Within r2SCAN+rVV10, ML tin selenide contacted by yttrium(0001) (remark: the sheet didn't stay whole) is found to have an unrelaxed separation energy per unit area of 3.695 J/m², a contact work function of 3.291 eV and a sheet-induced vacuum level shift of 1.185 eV.
Within r2SCAN meta-GGA, tetragonal Ni5B3 (I4/mcm, No. 140) is found to have a density of states at the Fermi energy of 0.45 per eV per atom.
tetragonal Al2SiTe (I-42d, No. 122) was studied in PBE0, where its wavenumber of the lowest-lying optical phonon at the Brillouin zone centre (negative if imaginary) equals 80.63 1/cm.
Within r2SCAN+rVV10, tetragonal Al4CoNi2 (P4/mmm, No. 123) is found to have a formation energy of -0.55 eV/atom.
tetragonal WTa8 (I4/mmm, No. 139) was studied in r2SCAN meta-GGA, where its rigidity modulus equals 73.6 GPa, its Young modulus equals 198 GPa, its Poisson's ratio σ equals 0.35, its density ρ equals 16.9 g/cm^3, its bulk modulus equals 213 GPa and its universal anisotropy equals 0.01.
Within HSE06 hybrid DFT, Mg4ZnSeTe4 (R3m) is found to have a calculated smallest direct gap of 2.446 eV.
orthorhombic GePO4F (Pnma, No. 62) was studied in r2SCAN meta-GGA, where its frequency of the strongest IR mode equals 1069 1/cm, its intensity of the strongest infrared line equals 1390 km/mol, its ΣI_IR equals 5132 km/mol and its maximum polar LO phonon wavenumber equals 1224 1/cm.
Within r2SCAN+rVV10, triclinic CeH2I3 (P-1, No. 2) is found to have a net magnetization of 0.053 T.